When Al4 As2 Ga1 Sb3 (I-4m2, #119) is calculated with DFT (PBEsol), the cell volume V is 532.6 Å³, the number of formula units Z is 2 and the volume per atom is 26.63 Å³.

When N6 Sc1 Zr5 (C2/m, #12) is calculated with DFT (r2SCAN), the cell volume V (24 atoms) is 286.3 Å³.

We ran DFT (r2SCAN) on Ge3 Sc3 Ti2 (Pnma, #62) and found that its cell volume (Z = 4) is 603.5 Å³.

We ran SevenNet-0 (machine-learned potential) on FeCoPd2 (Pmmm) and found that its unit cell volume is 54.40 Å³ and its number of formula units Z is 1.

We ran r2SCAN+rVV10 on Co1 I12 Tb7 (R-3, #148) and found that its unit cell volume (hexagonal axes, Z = 3) is 2183 Å³ and its volume per atom is 36.39 Å³.

We ran DFT (r2SCAN) on Ca1 F6 Ni2 (Pbcn, #60) and found that its unit cell volume (Z = 4) is 428.8 Å³.

When K2 O8 Rb1 Sm1 V2 (P-3m1, #164) is calculated with DFT (r2SCAN), the unit cell volume is 240.1 Å³ and the number of atoms in the cell is 14.

We ran DFT (r2SCAN) on BaPbTi2O6 (Amm2) and found that its conventional cell volume is 256.2 Å³ and its number of atoms in the cell is 20.

When Ge1 Hf1 Se1 (P4/nmm, #129) is calculated with DFT (r2SCAN), the unit cell volume is 112.7 Å³ and the number of formula units Z is 2.

We ran MACE-MPA-0 (machine-learned potential) on Co1 Ru1 Si4 (P4/mmm, #123) and found that its cell volume V (6 atoms) is 83.65 Å³ and its volume per atom is 13.94 Å³.

We ran r2SCAN+rVV10 on Se4 Sn1 Sr2 (P21/c, #14) and found that its volume of the conventional unit cell (28 atoms) is 823.8 Å³.

We ran DFT (r2SCAN) on ordered Si0.5Sn0.5 (P63mc, #186) and found that its volume of the unit cell is 108.7 Å³ and its number of atoms in the cell is 4.

When Al1 Rh2 Si2 (P-3m1, #164) is calculated with optB86b-vdW, the unit cell volume is 73.13 Å³ and the number of formula units Z is 1.

When Cr1 Zn12 (Im-3, #204) is calculated with DFT (r2SCAN) (remark: not the ground state), the unit cell volume (26 atoms) is 389.3 Å³.

We ran DFT (r2SCAN) on Ir7 La2 (P63/mmc, #194) and found that its unit cell volume is 658.1 Å³ and its number of formula units Z is 4.

When N4 Nb3 O4 Ta1 (Cm, #8) is calculated with DFT (r2SCAN), the unit cell volume is 324.2 Å³ and the number of formula units Z is 2.

When Ga1 Mg3 (Pm-3m, #221) is calculated with DFT (PBEsol), the unit-cell volume (4 atoms) is 80.26 Å³.

When SrLiAs (P-6m2) is calculated with HISS+SOC, the conventional cell volume (3 atoms) is 71.97 Å³.

When δ2-MoN is calculated with DFT (PBEsol), the unit-cell volume (4 atoms) is 39.50 Å³.

We ran hybrid DFT (HSE06) on Al8 Ge1 (I4/mmm, #139) and found that its unit cell volume (18 atoms) is 297.1 Å³ and its volume per atom is 16.51 Å³.

We ran DFT (r2SCAN) on Ga5 La3 Pd1 (P-62m, #189) and found that its volume of the conventional unit cell is 204.3 Å³ and its number of atoms in the cell is 9.

When Ge1 I2 Sr4 Te1 (P2/m, #10) is calculated with PET-OMat-S (machine-learned potential), the volume of the conventional unit cell is 317.2 Å³ and the number of atoms in the cell is 8.

When Li1 Na5 O3 (Amm2, #38) is calculated with DFT (PBE), the volume of the unit cell (18 atoms) is 227.3 Å³.

When gurimite (Ba3V2O8) is calculated with PBE0, the cell volume V (hexagonal axes, 39 atoms) is 619.7 Å³ and the volume per atom is 15.89 Å³.